Calculated properties

formula, symmetry, case, method, remark, result
GeS₄Sn, I4̄, 1/1 superlattice, DFT (PBEsol), -, formation energy per atom -0.33 eV per atom
CrFeO₃, R3̄, -, r2SCAN+U, -, rigidity modulus 103 GPa; modulus of elasticity in tension 267 GPa
AlCuGeSe₄, I4̄, -, r2SCAN meta-GGA, -, largest longitudinal component of the piezoelectric stress tensor in any direction 0.09 C/m²; maximum longitudinal piezoelectric coefficient d_33* 1.2 pC/N; largest shear component of the piezoelectric strain tensor 2.5 pC/N; hydrostatic d coefficient magnitude 0.0 pC/N; maximum g_33 over all directions 13.0 mV m/N; highest electromechanical coupling constant K² (thickness mode) 0.1 %
CsBiSnCl6, P312, -, r2SCAN shifted to the HSE06 gap + spin-orbit coupling, -, refractive index at 589 nm (E ⊥ c) 1.97; n_c(589 nm) 1.95
P₂YbZn₂, P3̄m1, -, r2SCAN meta-GGA, -, r.m.s. amplitude of thermal vibration of Yb along the c-axis at T = 298 K 0.085 Å; rms displacement of Yb perpendicular to c at 298 K 0.083 Å; r.m.s. amplitude of thermal vibration of Zn along the c-axis at T = 298 K 0.100 Å; rms displacement of Zn perpendicular to c at 298 K 0.093 Å; r.m.s. amplitude of thermal vibration of P along the c-axis at T = 298 K 0.083 Å; rms displacement of P perpendicular to c at 298 K 0.078 Å
CeCuSrTe₃, Cmcm, -, r2SCAN+rVV10, -, strontium electric field gradient (V_zz) -2.81 ×10²¹ V/m²; asymmetry parameter η of the Sr EFG tensor 0.35; unsigned quadrupole coupling constant (QCC) of Sr 20.7 MHz; highest nuclear quadrupole resonance frequency of strontium 3.42 MHz; copper electric field gradient (V_zz) -0.93 ×10²¹ V/m²; asymmetry parameter η of the Cu EFG tensor 0.32
Sn2TeS6, P-31m, holes, r2SCAN + spin-orbit coupling, "The undoped crystal's own electrons and holes change the coefficient by 10 μV/K or more up to 10¹⁸ per cm³ at 900 K, and the second set's often at heavier doping and lower temperature too. Those values hang on the gap, and on giving electrons and holes the same relaxation time. r2SCAN usually makes a gap too narrow. HSE06 gives these bands a gap of 1.36 eV", 900 K Seebeck coefficient when doped to 1e+18 carriers per cubic centimeter 310 μV K⁻¹; 900 K Seebeck coefficient when doped to 1e+19 carriers per cubic centimeter 480 μV K⁻¹; 900 K Seebeck coefficient when doped to 1e+20 carriers per cubic centimeter 293 μV K⁻¹; 900 K Seebeck coefficient when doped to 1e+21 carriers per cubic centimeter 122 μV K⁻¹
CoGeSn, F4̄3m, -, r2SCAN meta-GGA, -, volume per atom 17.0 Å^3/atom
At₂PbY₂, R3̄m, -, r2SCAN+rVV10, -, yttrium electric field gradient (V_zz) 0.35 ×10²¹ V/m²; asymmetry parameter η of the Y EFG tensor 0.00; lead electric field gradient (V_zz) 1.48 ×10²¹ V/m²; asymmetry parameter η of the Pb EFG tensor 0.00; astatine electric field gradient (V_zz) 0.56 ×10²¹ V/m²; asymmetry parameter η of the At EFG tensor 0.00
Hf₂MoO₈Ti, C2/m, -, r2SCAN meta-GGA, -, formation energy per atom -3.25 eV per atom
BrDyS, Pmmn, negative charge carriers (e⁻), r2SCAN + spin-orbit coupling, -, 600 K Seebeck coefficient when doped to 1e+18 carriers per cubic centimeter -698 μV K⁻¹; 600 K Seebeck coefficient when doped to 1e+19 carriers per cubic centimeter -501 μV K⁻¹; 600 K Seebeck coefficient when doped to 1e+20 carriers per cubic centimeter -314 μV K⁻¹; 600 K Seebeck coefficient when doped to 1e+21 carriers per cubic centimeter -156 μV K⁻¹
Ca₂EuI₆, C2/m, -, r2SCAN+rVV10, -, Ca–I nearest-neighbor distance 3.13 Å; Eu–I nearest-neighbor distance 3.22 Å
IrO₈RhSr₂, P1̄, -, r2SCAN meta-GGA, -, electron DOS mass m_de 8.1 mₑ; conduction-band effective DOS at 300 K 5.7e+20 cm^-3; splitting between the lowest CB and the next like-spin CB 0.01 eV; hole effective mass m_p* 1.8 mₑ; valence band DOS mass 3.3 mₑ; hole effective density of states (Nv) at 300 K 1.5e+20 cm^-3
Cs₃NpSe₉U₂, P3̄m1, -, r2SCAN+rVV10, -, electron occupation of the 5f subshell per neptunium atom 4.0; centroid of the occupied Np 5f PDOS (E_F = 0) -1.05 eV; electron occupation of the 4p subshell per selenium atom 4.4; centroid of the occupied Se 4p PDOS (E_F = 0) -1.83 eV
L12-ordered IrMn₃, -, -, "r2SCAN+rVV10, corrected for spin-orbit coupling", -, formation energy per atom -0.36 eV per atom
Cu₂SSe₃SiZn, P1, -, r2SCAN meta-GGA, -, incompressibility 75 GPa
(010)-oriented B₄NiTm surface, Pbam, terminated by 2 B over Tm, r2SCAN meta-GGA, -, vacuum work function 4.85 eV
CoF₄ (cobalt(IV) fluoride), P2₁/c, -, r2SCAN+U, -, incompressibility 21 GPa
RaCdF4, Cmc21, -, r2SCAN meta-GGA, -, conduction-band effective mass 0.52 mₑ
Ag2BiCuF8, P-1, -, r2SCAN meta-GGA, -, "volume dependence of the magnetic moment, ∂ln m/∂ln V 0.09; bulk modulus 69.0 GPa"
TbAsSe, Pnma, -, r2SCAN meta-GGA, without LO-TO splitting, highest optical phonon frequency at Γ 202 cm⁻¹
Mg16ReSb7N24, Pm, -, r2SCANh, -, formation energy per atom -0.53 eV per atom
AuLaPd₂, R3̄m, -, WC, doubtful: it includes the strain energy of another functional's geometry, formation energy per atom -0.66 eV per atom
Na3GaF6, R-3, -, r2SCAN meta-GGA, -, volume per atom 12.5 Å^3/atom